DFT results

NiMn2O8 in P-3, No. 147 / r²SCAN+U+rVV10 / magnetic moment 0.18 μB/atom
SrAuSnF7 in Pmmm / r2SCAN / magnetic moment 0.00 μB/atom
CoCrCl6 in R-3 / PBEsol+SOC / magnetic moment 0.12 μB/atom
Ti3NbAs2 in Pmc21, No. 26 / r2SCAN / magnetic moment 0.00 μB/atom
MnFe3Co3Pt in Pmm2, No. 25, biaxially strained by +0.8% in the (010) plane / BEEF-vdW / magnetic moment 2.10 μB/atom
Cu2RuO3 in C2/m, No. 12 / r2SCAN (remark: the magnetic order is undecided) / magnetic moment 0.16 μB/atom
VTiPtSe6 in P3m1 / rev-vdW-DF2 / magnetic moment 0.12 μB/atom
NaFe4Sb12 in Im-3 / r2SCAN / magnetic moment 0.00 μB/atom
Fe2Ni5Pd5 in Pmmm, Pmmm order with 67% unlike pairs / PBEsol / magnetic moment 0.93 μB/atom
ScNpO4 in Cmmm, No. 65 / r²SCAN+U / magnetic moment 0.00 μB/atom
MnV2S4 in C2/m, No. 12 / r2SCAN / magnetic moment 0.14 μB/atom
LaBi3Ti3O12 in Pc, No. 7 / r²SCAN+rVV10 / magnetic moment 0.00 μB/atom
ScZrTi2Sb2 in I4mm, No. 107 / r2SCAN / magnetic moment 0.00 μB/atom
K2PtNp3O12 in R-3m, No. 166 / r²SCAN+U / magnetic moment 0.06 μB/atom
YTi2O5 in Pmmn, No. 59 / r²SCAN+U / magnetic moment 0.12 μB/atom
BaRuIn3 in Pm-3m, No. 221 / r2SCAN / magnetic moment 0.11 μB/atom
CrGa in Pm-3m, No. 221, under uniaxial strain of +0.8% in the [111] direction / r2SCAN / magnetic moment 0.00 μB/atom
Y5Ge2O12 in C2/m, No. 12 / r2SCAN / magnetic moment 0.05 μB/atom
Ge2Te3 in R-3m, No. 166 / vdW-DF3-opt2 / magnetic moment 0.00 μB/atom
Sc2Re2B2C in C2/m / r2SCAN / magnetic moment 0.00 μB/atom
Fe5Co4Ge in C2/m / r2SCAN / magnetic moment 2.06 μB/atom
TaV2MoO6 in R3, No. 146, at a pressure of 2.5 GPa / PBEsol (remark: doubtful: it relaxed to a cell whose proportions differ from the given one's by over 8%) / magnetic moment 0.30 μB/atom
MnSb2 in Pa-3, No. 205, (111) surface, film thickness 11.2 Å / r2SCAN / magnetic moment 1.11 μB/atom
Ca2Nb2O7 in Cmcm, No. 63 / r²SCANh / magnetic moment 0.00 μB/atom
half-Heusler TiCoSb / revTPSS / magnetic moment 0.00 μB/atom
Sr2FePt4Ge3 in P-4m2, No. 115 / r2SCAN / magnetic moment 0.00 μB/atom
LuNi2 Laves phase in Fd-3m / r2SCAN / magnetic moment 0.00 μB/atom
Tl2SrUSe4 in P2/m / r²SCAN+rVV10 / magnetic moment 0.00 μB/atom
Rb2ThPuS4 in P2/m, No. 10 / r²SCAN+rVV10 / magnetic moment 0.00 μB/atom
Cu8As3Se in Pmma, No. 51 / r2SCAN / magnetic moment 0.00 μB/atom
SrRuO3 in Imma, No. 74, biaxially strained by -2% in the (010) plane / r2SCAN / magnetic moment 0.40 μB/atom [experiment: unstrained SrRuO3 (orthorhombic): saturation moment per atom 0.28 μB (low temperature)]
BaTiRuO6 in P-31c, No. 163 / PBEsol / magnetic moment 0.22 μB/atom